DFT results

With r2SCAN with HSE06 band edges, we obtain for Zr on La's site in delafossite LaCuO2 [R-3m] (in the growth that favours it most) a formation energy with Fermi level in mid gap of 1.79 eV. With r2SCAN+U, we obtain for triclinic CaCoP2O7 [P-1] (at 300 K) a frequency below which heat is carried (50%) of 75 cm-1 and a frequency below which heat is carried (90%) of 292 cm-1. Calculations on monoclinic Ag3As11 [Cm] with hybrid DFT (HSE06) yield a lowest optical phonon at the zone centre (negative if imaginary) of 38.47 cm⁻¹. Calculations on Th5GeS4 [Immm] with DFT (r2SCAN) yield a volume of 24 Å³ per atom. With DFT (r2SCAN), we obtain for orthorhombic Cu2AuZn3 [Immm] a density of 10.61 g/cm³, an energy above competing phases of 10 meV/atom, a cohesive energy of 2.75 eV/atom and a states at Fermi level of 0.25 per eV per atom. Calculations on tetragonal VRuIr2 [P4/mmm] with DFT (r2SCAN) yield a states at the Fermi level of 0.66 per eV per atom. Calculations on electrons in tetragonal BaAu2S2 [I41/amd] with HSE06+SOC yield a highest power factor over relaxation time (300 K) of 6.7 ×10¹⁰ W/(m K² s), a highest power factor over relaxation time (600 K) of 22 ×10¹⁰ W/(m K² s) and a highest power factor over relaxation time (900 K) of 42 ×10¹⁰ W/(m K² s). Calculations on antimony at the niobium position in cubic Nb3Au [Pm-3n] (4.17% Sb) with DFT (r2SCAN) yield a density of states within about 0.4 eV of the Fermi level of 1.030 states/eV per atom. With r2SCAN+rVV10 with HSE06 band edges, we obtain for N on Se's site in Zn4TeSe3 [R3m] (site 3a at 0 0 0.06, in the growth that favours it most) a formation energy with Fermi level at valence band top (charge 0) of 2.01 eV and a formation energy with Fermi level at valence band top (charge -1) of 2.09 eV. With r2SCAN+rVV10, we obtain for C32H36FeN4 [P-1] an effective density of valence states at 300 K of 9.1e+20 per cm³, a distance to the next valence band of its spin of 0.01 eV and a distance to the valence top of the other spin of 0.70 eV. Calculations on monoclinic Hf2Se3 [Cc] with DFT (r2SCAN) yield an elastic constant (C46) of 0.4 GPa. Calculations on monoclinic Ba2Ni3O8 [C2/m] with r2SCAN+U shifted to the HSE06 gap yield a theoretical onset above band gap of 0.27 eV, an onset of direct absorption at 10 per μm of 2.72 eV, a direct absorption at 589 nm of 0.00 per μm and an efficiency of an ideal solar cell 0.5 μm thick by direct absorption of 10.9 %. With r2SCAN+rVV10, we obtain for IrBrCl6 [C2/c] a net magnetic moment of 0.0 μB per atom. Calculations on trigonal Pt2IrTe6 [P-31m] with r2SCAN+rVV10 yield a theoretical band gap of 0.0 eV. Calculations on hexagonal InB2P3 [P63/m] with r2SCAN+rVV10 yield a formation energy of 0.1 eV per atom. Calculations on 4Hb-TaS2 [P63/mmc] (-0.5% biaxial strain in the (0001) plane) with rVV10 yield a lowest optical phonon at the zone centre (negative if imaginary) of 18.76 cm⁻¹. With DFT (r2SCAN), we obtain for tetragonal ScHfAu2 [P4/mmm] a width of hyperbolic range of 0.00 eV and a mean interband ε2 from 800 to 2500 nm of 25. Calculations on Ir2ZnGe [P4/mmm] with DFT (r2SCAN) yield a plasma frequency of 4.83 eV, a rms Fermi velocity of 6.19 ×10⁵ m/s, a resistivity times mean free path of 17.9 ×10⁻¹⁶ Ω m², a lowest plasma frequency of 4.35 eV, a highest plasma frequency of 5.05 eV and a resistivity times mean free path along best axis of 15.9 ×10⁻¹⁶ Ω m². With r2SCAN+rVV10, we obtain for monoclinic K3HgO [P21/m] a nearest neighbours (K–O) of 2.52 Å and a nearest neighbours (Hg–Hg) of 2.92 Å. Calculations on orthorhombic Cs2Na2ZrSe4 [C222] with optB88-vdW yield a volume of 36 Å³ per atom. With hybrid DFT (HSE06), we obtain for monoclinic SrCaY2Te4 [P2/m] a theoretical band gap with spin-orbit coupling of 0.00 eV. Calculations on hexagonal CaPd6Si4 [P-6m2] with DFT (r2SCAN) yield a reflectance (450 nm) of 49 %, a reflectance (550 nm) of 44 %, a reflectance (633 nm) of 50 % and a reflectance (650 nm) of 51 %. With rVV10, we obtain for monoclinic In2PbCl2Br2 [C2/m] (-2.4% biaxial strain in the (001) plane) a mean electron effective mass of 0.55 electron masses. Calculations on KMoTe2 [P-1] with r2SCAN+rVV10 yield a bulk modulus of 51 GPa.